Within r2SCAN, monoclinic ScZr$_{2}$As$_{3}$ [C2/m, monoclinic] is found to have a states at the Fermi level of 0.35 per eV per atom.
Within r2SCAN, orthorhombic Gd$_{2}$YCuAl$_{3}$Si$_{2}$ [Amm2, orthorhombic] is found to have a states at the Fermi level of 0.41 per eV per atom.
Within r2SCAN, monoclinic Ba$_{2}$Pd$_{6}$GaGe [C2/m, monoclinic] is found to have a states at the Fermi level of 0.36 per eV per atom.
tetragonal Zr$_{3}$PdZn$_{2}$ [P4mm, tetragonal] was studied in r2SCAN, where its states at the Fermi level equals 0.69 per eV per atom.
Hf4C3 [R-3m] was studied in r2SCAN, where its states at the Fermi level equals 0.37 per eV per atom.
Within r2SCAN, Zr3Ni6As5 [Pmmn] is found to have a states at the Fermi level of 0.49 per eV per atom.
HfMnNi6 [P63/mmc] was studied in r2SCAN, where its states at the Fermi level equals 0.67 per eV per atom.
Within r2SCAN, HfTa4Nb [P-3m1] is found to have a states at the Fermi level of 1.38 per eV per atom.
Within r2SCAN, Ba3Mg3In8 [Immm] is found to have a states at the Fermi level of 0.30 per eV per atom.
Within r2SCAN+rVV10, rhombohedral Ti$_{3}$VTe$_{8}$ [R$\bar{3}$m, rhombohedral] is found to have a states at the Fermi level of 0.44 per eV per atom.
monoclinic Fe$_{2}$IrPt$_{8}$ [C2/m, monoclinic] was studied in r2SCAN, where its states at the Fermi level equals 0.91 per eV per atom.
Within r2SCAN, orthorhombic Y$_{3}$Cu$_{4}$Ge$_{4}$ [Immm, orthorhombic] is found to have a states at the Fermi level of 0.19 per eV per atom.
cubic CrCoRuGa [F$\bar{4}$3m, cubic] was studied in r2SCAN, where its states at the Fermi level equals 0.076 per eV per atom.
Within r2SCAN, VB [Pnma] is found to have a states at the Fermi level of 0.24 per eV per atom.
hexagonal La$_{3}$Ni$_{2}$Pt$_{13}$ [P6/mmm, hexagonal] was studied in r2SCAN, where its states at the Fermi level equals 0.68 per eV per atom.
monoclinic HfAgAu$_{4}$ [C2/m, monoclinic] was studied in r2SCAN, where its states at the Fermi level equals 0.48 per eV per atom.
tetragonal La$_{2}$Ni$_{3}$RhSb$_{4}$ [P$\bar{4}$m2, tetragonal] was studied in r2SCAN, where its states at the Fermi level equals 0.50 per eV per atom.
orthorhombic Sr$_{2}$Mg$_{5}$Zn$_{3}$ [Cmc2$_{1}$, orthorhombic] was studied in r2SCAN, where its states at the Fermi level equals 0.59 per eV per atom.
Within r2SCAN, orthorhombic Mg$_{5}$Bi [Pmmn, orthorhombic] is found to have a states at the Fermi level of 0.41 per eV per atom.
Within r2SCAN, SrAu8Bi3 [P3m1] is found to have a states at the Fermi level of 0.21 per eV per atom.
Within r2SCAN, rhombohedral Pt$_{2}$Au$_{3}$ [R$\bar{3}$m, rhombohedral] is found to have a states at the Fermi level of 0.67 per eV per atom.
orthorhombic Ni$_{2}$PdSi [Cmcm, orthorhombic] was studied in r2SCAN, where its states at the Fermi level equals 0.51 per eV per atom.
Within r2SCAN+rVV10, Cu2HgSnTe2S2 [Fmm2] is found to have a states at the Fermi level of 0.037 per eV per atom.
Within r2SCAN, hexagonal YCo$_{4}$Ga [P6/mmm, hexagonal] is found to have a states at the Fermi level of 0.69 per eV per atom.
CaPd2Sn3 [C2/m] was studied in r2SCAN, where its states at the Fermi level equals 0.32 per eV per atom.
Within r2SCAN, triclinic VNi$_{4}$Pd$_{2}$ [P1, triclinic] is found to have a states at the Fermi level of 1.01 per eV per atom.
tetragonal Ta$_{3}$FeRu$_{2}$ [P4/mmm, tetragonal] was studied in r2SCAN, where its states at the Fermi level equals 0.53 per eV per atom.
Co2Si [Pbcm] was studied in r2SCAN, where its states at the Fermi level equals 0.43 per eV per atom.
hexagonal ZrCuAg [P$\bar{6}$m2, hexagonal] was studied in r2SCAN, where its states at the Fermi level equals 0.63 per eV per atom.
Ca7Rh20B14 [Fmmm] was studied in r2SCAN, where its states at the Fermi level equals 0.20 per eV per atom.
Within r2SCAN, tetragonal Cs$_{5}$Au$_{3}$F [I4/mcm, tetragonal] is found to have a states at the Fermi level of 0.55 per eV per atom.
Within r2SCAN, Cu3Se2S [Cc] is found to have a states at the Fermi level of 0.81 per eV per atom.